Calculated properties

r2SCAN predicts that Zr4IrZn [I422] has an interband ε2 at 3 eV of 14 and an interband ε2 at 5 eV of 9.3. r2SCAN gives V2CuAu [P4mm] an interband ε2 at 3 eV of 20 and an interband ε2 at 5 eV of 10.